First-principles data

We ran DFT-r2SCAN on Han purple (BaCuSi2O6) (I4/mmm) and found that its magnetic moment is 0.00 μB/formula unit.
We ran r²SCAN+U on FeRbCs2Br5F (Cm) and found that its magnetic moment per formula unit is 0.00 μB.
We ran WC on Fe2LaBaO6 (Fm-3m) (remark: other calculations of this phase find no net moment) and found that its total spin moment is 6.76 μB/formula unit.
We ran r²SCAN+U+rVV10 on brucite-type manganese(II) hydroxide and found that its magnetic moment is 0.00 μB/formula unit.
When IrFe3 (Pm-3n) is calculated with r²SCAN-L (remark: another spin order may be lower), the net magnetic moment is 8.96 μB per formula unit.
When Li3Cu2Al5Se4S6 (C222) is calculated with DFT-HSE06, the total magnetic moment per formula unit is 0.00 μB.
We ran rev-vdW-DF2 on CdInO2Cl (P-3m1) and found that its net magnetic moment is 0.00 μB per formula unit.
When IrScB4 (Immm) is calculated with DFT-r2SCAN, the net magnetic moment per formula unit is 0.00 μB.
When theta-TaN (P-6m2) is calculated with DFT-r2SCAN, the total magnetic moment is 0.00 μB/formula unit.
When TaCrSe4 (Cmmm) is calculated with r²SCAN+rVV10 (remark: another spin order may be lower), the net moment is 2.96 μB/formula unit.
When Cu2SrAs2 (I4/mmm) is calculated with DFT-PBEsol, the total spin moment per formula unit is 0.00 μB.
We ran r²SCAN+rVV10 on Sn3Te4 (R-3m) and found that its total magnetic moment is 0.00 μB per formula unit.
We ran HSE06+D3 on InScSeS (R3m) and found that its total magnetic moment is 0.00 μB/formula unit.
When Cs2ZnOs(CN)6 (Fm-3m) is calculated with r²SCAN+rVV10, the magnetic moment per formula unit is 0.00 μB.
When TiTc2Sb (Fm-3m) is calculated with r²SCAN+rVV10, the magnetic moment per formula unit is 0.00 μB.
When silicon mononitride (SiN) (Cmc2_1) is calculated with DFT-r2SCAN, the net moment is 0.00 μB per formula unit.